Simulation summary

Li$_{6}$S$_{3}$O$_{8}$ in C2, #5 | r2SCAN | cell volume (34 atoms): 425.0 Å³ | volume per atom: 12.50 Å³